Calculated properties

Compound & Method & Remark & Result \\
\hline
cubic CuI(110) on an AlInAs$_{2}$(100) [zincblende (110)] substrate & r²SCAN+rVV10 & - & work of separation 1.03 J/m²; minimum distance across the interface d$_{min}$ 2.31 angstrom; potential step due to the interface dipole -0.360 eV \\
PbS(111) on a Cd$_{2}$GeAs$_{4}$(100) substrate & r²SCAN+rVV10 & - & work of separation 0.44 J/m²; minimum distance across the interface d$_{min}$ 3.03 angstrom; potential step due to the interface dipole -0.85 eV \\
MnSb(10-10) on a FeNi$_{3}$(110) substrate & r²SCAN+rVV10 & - & work of separation 2.41 J/m²; minimum distance across the interface d$_{min}$ 2.35 angstrom; Φ(MnSb) − Φ(FeNi$_{3}$) 0.26 eV \\
Cr$_{3}$C(011) on a MgSiN$_{2}$(010) substrate, coincidence cell 3 & r²SCAN+rVV10 & this method failed a lab check: work of separation & work of separation 3.08 J/m² \\